Crystal & Space group & Functional & Result \\
\hline
BaGe4O9 & Pnc2 & r2SCAN & unit cell volume (Z = 2) 378.8 Å³; volume per atom 13.53 Å³ \\
Sc2GeS & R-3m & r2SCAN & unit cell volume (hexagonal axes, Z = 3) 233.8 Å³; volume per atom 19.48 Å³ \\
antifluorite dilithium oxide & - & r2SCAN & unit cell volume (12 atoms) 95.64 Å³ \\
ScNi6Ge4 & No. 166 & r2SCAN & conventional cell volume (hexagonal axes) 419.8 Å³; number of formula units Z 3; volume per atom 12.72 Å³ \\
KCaCrO4 & No. 11 & r2SCAN+U & cell volume 225.0 Å³; number of atoms in the cell 14 \\
InGaAlN3 & No. 44 & PBE & unit cell volume 153.4 Å³; number of formula units Z 2 \\
beta-cobalt monoaluminide & - & r2SCAN & unit cell volume (2 atoms) 22.45 Å³ \\
TiPdAuIn & No. 216 & AM05 & unit-cell volume 268.8 Å³; number of atoms in the cell 16 \\